DFT results

NiRhB (space group C2/m, No. 12) by r2SCAN => shear modulus of elasticity 70.9 GPa, elastic modulus (E) 195 GPa, Poisson's ratio ν 0.37, calculated density 9.59 g/cm3, bulk modulus 254 GPa, universal elastic anisotropy index 2.2
cobalt hexafluoroarsenate (space group P1̄, No. 2) by r2SCAN+U+rVV10 => shear modulus of elasticity 18.9 GPa, elastic modulus (E) 46.5 GPa, Poisson's ratio ν 0.23, calculated density 4.11 g/cm3, bulk modulus 27.3 GPa, universal elastic anisotropy index 0.63